Q: What does DFT (r2SCAN) give for NdTiNbO$_{6}$ in P2$_{1}$/c, #14?
A: The unit cell volume is 442.4 Å³ and the number of formula units Z is 4.

Task: estimate the DFT (r2SCAN) result for alumotantite (AlTaO$_{4}$).
Answer: unit cell volume (24 atoms) 240.0 Å³

Q: What does r2SCAN+rVV10 give for ZrCl$_{4}$ in P2/c, #13?
A: The unit cell volume is 271.9 Å³, the number of formula units Z is 2 and the volume per atom is 27.19 Å³.

Task: estimate the optB88-vdW result for Zr$_{3}$Se$_{4}$Te$_{2}$ in P3m1, #156.
Answer: unit cell volume (Z = 1) 247.7 Å³

Q: What does hybrid DFT (HSE06) give for YbFCl in P4/nmm (remark: doubtful: two programs disagree under PBEsol)?
A: The unit cell volume is 97.14 Å³ and the number of atoms in the cell is 6.

Q: What does DFT (PBEsol) give for Pb$_{6}$SnS$_{7}$ in R-3m, #166?
A: The unit cell volume (hexagonal axes, 42 atoms) is 1067 Å³.

Task: estimate the r2SCAN+rVV10 result for NbOF3 in Cmcm.
Answer: unit cell volume (20 atoms) 256.2 Å³

Q: What does DFT (PBEsol) give for Sc2Se2Te in Immm?
A: The unit cell volume (Z = 2) is 258.0 Å³ and the volume per atom is 25.80 Å³.

Task: estimate the HSE06+D3 result for MnAl$_{2}$O$_{4}$ spinel in Fd-3m, #227 (remark: D3 may have made this false).
Answer: unit cell volume 537.0 Å³, number of atoms in the cell 56 and volume per atom 9.590 Å³

Task: estimate the DFT (r2SCAN) result for MoTe$_{2}$O$_{7}$ in P2$_{1}$/c, #14.
Answer: unit cell volume 600.0 Å³ and number of formula units Z 4

Task: estimate the DFT (LDA) result for Sr$_{2}$AgAuO$_{4}$ in C2/m, #12.
Answer: unit cell volume (Z = 2) 237.1 Å³ and volume per atom 14.82 Å³

Q: What does HSE06+D3 give for alpha-CO (remark: doubtful: two programs disagree under rVV10)?
A: The unit cell volume (8 atoms) is 176.1 Å³.

Q: What does DFT (r2SCAN) give for HfFeNiSi2 in I-4m2?
A: The unit cell volume is 132.6 Å³ and the number of formula units Z is 2.

Task: estimate the DFT (PBEsol) result for Ba$_{2}$PVN$_{4}$ in P4mm, #99.
Answer: unit cell volume 117.7 Å³ and number of formula units Z 1

Task: estimate the r2SCAN+rVV10 result for Sn$_{2}$VO$_{3}$(BO$_{3}$) in P-1, #2.
Answer: unit cell volume (Z = 8) 969.6 Å³

Q: What does r2SCAN+rVV10 give for La$_{5}$Sn$_{3}$O in P6$_{3}$/mcm, #193?
A: The unit cell volume is 519.5 Å³ and the number of atoms in the cell is 18.

Task: estimate the hybrid DFT (HSE06) result for Sc$_{2}$Al$_{3}$ in P4/m, #83.
Answer: unit cell volume (10 atoms) 187.7 Å³

Task: estimate the DFT (PBEsol) result for InSb-I.
Answer: unit cell volume 277.6 Å³ and number of formula units Z 4

Q: What does SevenNet-l3i5 (machine-learned potential) give for Mg$_{3}$Ru$_{2}$Ag in P4/mmm, #123?
A: The unit cell volume is 98.09 Å³, the number of formula units Z is 1 and the volume per atom is 16.35 Å³.

Q: What does DFT (PBEsol) give for La$_{2}$Ni$_{3}$ in Cmce, #64?
A: The unit cell volume (20 atoms) is 367.0 Å³.

Task: estimate the BLYP result for PbSiO$_{3}$ in Pm-3m, #221.
Answer: unit cell volume (5 atoms) 55.33 Å³

Q: What does DFT (r2SCAN) give for NiInZrS$_{3}$ in P-1, #2?
A: The unit cell volume (24 atoms) is 499.7 Å³ and the volume per atom is 20.82 Å³.

Task: estimate the PET-OMat-S (machine-learned potential) result for Hf$_{4}$RhPd in Cmmm, #65.
Answer: unit cell volume (12 atoms) 229.8 Å³ and volume per atom 19.15 Å³

Q: What does r2SCAN+rVV10 give for ScIrS$_{3}$ in R-3m, #166?
A: The unit cell volume (hexagonal axes, Z = 6) is 580.2 Å³.

Task: estimate the SCAN+rVV10 result for HgZnSe$_{2}$ in R3m, #160.
Answer: unit cell volume (hexagonal axes) 305.1 Å³, number of atoms in the cell 12 and volume per atom 25.43 Å³

Q: What does DFT (r2SCAN) give for Pt2Pd5 in C2/m?
A: The unit cell volume (Z = 2) is 210.6 Å³.

Q: What does PET-OMat-S+D3(BJ) (machine-learned potential) give for Ga$_{3}$AlP$_{3}$As in Pmm2, #25?
A: The unit cell volume (16 atoms) is 333.0 Å³.

Q: What does DFT (PBEsol) give for Mg2ZnAs2 in Ibam?
A: The unit cell volume (20 atoms) is 390.0 Å³.

Task: estimate the PBEsol+U result for rhodochrosite (MnCO₃) (remark: not the ground state).
Answer: unit cell volume (hexagonal axes, Z = 6) 307.4 Å³

Q: What does DFT (r2SCAN) give for R-Nb2O5 in C2/m?
A: The unit cell volume (Z = 2) is 196.1 Å³.

Q: What does Stillinger-Weber (force field) give for CdHgZn$_{8}$Se$_{6}$Te$_{4}$ in C2, #5?
A: The unit cell volume is 1038 Å³, the number of formula units Z is 2 and the volume per atom is 25.96 Å³.

Q: What does r2SCAN+U+rVV10 give for BiMo$_{2}$O$_{7}$ in P2$_{1}$/m, #11?
A: The unit cell volume (20 atoms) is 272.4 Å³ and the volume per atom is 13.62 Å³.